Computed values

HSEsol gives In3AlBa in I4mm a calculated band gap of 0.00 eV.

optB86b-vdW gives SrMgAg2In2 in P-3m1 a calculated band gap of 0.00 eV.